SrPtGa (P$\bar{6}$m2), (11$\bar{2}$0) facet, d$_{slab}$ = 10.8 Å / PET-OMAD-S (machine-learned potential) / surface energy 0.9 J/m²
AgGaS$_2$(101) with a PrMg$_2$(110) overlayer / r2SCAN+rVV10 (remark: this method failed a lab check: work of separation) / work of separation 2.09 J/m²
Sr2FeAl3O8 (P21) / r2SCAN+U / highest phonon frequency 899 cm-1 / highest longitudinal phonon frequency at gamma 897 cm-1 / mean phonon frequency 401 cm-1 / Debye temperature of the mean phonon frequency 770 K / widest phonon gap 19 cm-1 / zero point energy 74.7 meV/atom
BaSi2O5 (C2/c), C on O's site, site 8f at 0.24 0.44 0.78 / r2SCAN with HSE06 band edges / zero phonon line (electron capture at charge +1) 3.31 eV / classical barrier to nonradiative capture (electron capture at charge +1) 0.00 eV
SrHgCd$_2$F$_8$ (Pmmm) / r2SCAN / mean Bader charge (Sr) 1.72 e / mean Bader charge (Hg) 1.37 e / mean Bader charge (Cd) 1.54 e / mean Bader charge (F) -0.77 e
Ga3AlP3As (Cm) / r2SCAN / lattice constant a 12.93 Å / lattice constant b 3.897 Å / lattice constant c 6.750 Å / density 4.008 g/cm³ / mean distance to the nearest neighbour 2.371 Å / β of the conventional cell 100.0 °
Pt$_8$In$_2$P (Cmmm), point defect Ge$_{\mathrm{In}}$, 1 in every 6 substituted / vdW-DF2 (remark: doubtful: it includes the strain energy of another functional's geometry) / substitution energy 0.7 eV
P63/mmc InSe(0001) on R-3m Bi2Se3(0001) / r2SCAN+rVV10 with HSE06 band edges / valence offset (film less substrate) 0.112 eV / conduction offset (film less substrate) 1.01 eV
Sc$_6$Co$_2$Ge (Immm) / r2SCAN / electrons outside the atoms per formula unit 0.39
CsAgAlF$_6$ (Pnma) / r2SCAN / gap slope with pressure 34.6 meV/GPa / calculated gap slope with log volume -1.58 eV / calculated least direct gap slope with log volume -1.57 eV / log moment slope with log volume -0.37 / hydrostatic bulk modulus 45.5 GPa
Nb$_3$Al$_3$C (Fd$\bar{3}$m) / r2SCAN / field gradient Vzz (Nb) -13.7 ×10²¹ V/m² / field gradient's asymmetry (Nb) 0.04 / quadrupole coupling size (Nb) 106 MHz / highest NQR line (Nb) 17.6 MHz / field gradient Vzz (C) -0.25 ×10²¹ V/m² / field gradient's asymmetry (C) 0.00
Ga$_2$SiS (I$\bar{4}$2d), point defect N$_{\mathrm{Si}}$ / DD-RSH-CAM / transition level above valence band (+1/-1) 1.52 eV / transition level below conduction band (+1/-1) 0.60 eV